## rhombohedral YOF [R-3m, #166]
HSE results
volume of the conventional unit cell (hexagonal axes): 235.7 Å³
number of formula units Z: 6
volume per atom: 13.09 Å³

## CoZrHf2 [Cmc21, #36]
HSE results
volume of the conventional unit cell: 312.4 Å³
number of atoms in the cell: 16

## HfNi2As2 [P-3m1]
GGA-PBEsol results
volume of the conventional unit cell: 77.72 Å³
number of atoms in the cell: 5

## AlCo4Mn3 [I4/mmm, #139]
r²SCAN results
volume of the conventional unit cell: 182.2 Å³
number of formula units Z: 2
volume per atom: 11.39 Å³

## spinel V2AlO4 [Fd-3m, #227]
GGA-PBEsol results
remark: doubtful
volume of the conventional unit cell: 535.1 Å³
number of formula units Z: 8

## Pt6Al3In5Si [R3]
HSE results
volume of the conventional unit cell (hexagonal axes, Z = 3): 822.2 Å³

## Pb2SnSe2Te [P-3m1]
TM results
volume of the conventional unit cell (6 atoms): 177.6 Å³

## CuSrF4 [I4/mcm, #140]
r2SCAN+rVV10 results
volume of the conventional unit cell (24 atoms): 334.1 Å³